CuSiPS (space group R3m)
functional: PBEsol
ΔH_f: -0.37 eV per atom

CrAlB4 (space group P6/mmm)
functional: r2SCAN
ΔH_f: -0.16 eV per atom